DFT results

[DFT-PBEsol] Ba2 O6 Ti1 Zr1 [#123]: unit-cell volume (10 atoms) = 136.6 Å³
[MACE-MPA-0 (machine-learned potential)] Cd6 S1 Se1 Te4 [#156]: unit-cell volume (12 atoms) = 407.2 Å³
[DFT-PBEsol] La5Ga4 [C2/m]: unit-cell volume = 482.9 Å³, number of formula units Z = 2
[DFT (r2SCAN)] Al1 Mg1 Rh1 [#189]: unit-cell volume = 145.1 Å³, number of formula units Z = 3
[DFT-PBEsol] Ba9Sr40Zn26 [P2/m]: unit-cell volume (75 atoms) = 2922 Å³
[vdW-DF3-opt2] phenakite-type Li2BeF4: unit-cell volume (hexagonal axes, 126 atoms) = 1375 Å³
[MACE-MPA-0 (machine-learned potential)] Al1 Sc3 Te6 [#148]: unit-cell volume (hexagonal axes, 30 atoms) = 890.2 Å³, volume per atom = 29.67 Å³
[MACE-MPA-0 (a learned potential that was trained on PBE), at its own relaxed structure and not DFT's] L21 Ru2VSi: unit-cell volume = 207.2 Å³, number of atoms in the cell = 16
[r2SCAN+rVV10] Sm2OSe2 [P21/c]: unit-cell volume (Z = 4) = 443.4 Å³
[BEEF-vdW] MgCoMn2B [P4/mmm]: unit-cell volume = 62.83 Å³, number of atoms in the cell = 5
[DFT (r2SCAN)] SrSbAsO6 [P312]: unit-cell volume (9 atoms) = 121.8 Å³
[r2SCAN+rVV10] Al2 As4 Ba3 [#62]: unit-cell volume (Z = 4) = 1043 Å³
[r2SCAN+rVV10] C16H16O6 [#2]: unit-cell volume (38 atoms) = 341.6 Å³
[PET-MAD-S 1.6 (machine-learned potential)] Ag1 Al6 [#148]: unit-cell volume (hexagonal axes, Z = 3) = 336.9 Å³
[DFT (r2SCAN)] Ba2 Pd4 Sb3 Zn1 [#115]: unit-cell volume = 236.1 Å³, number of atoms in the cell = 10, volume per atom = 23.61 Å³
[DFT (r2SCAN)] Na2SnO3 [C2/m]: unit-cell volume (Z = 4) = 288.0 Å³, volume per atom = 12.00 Å³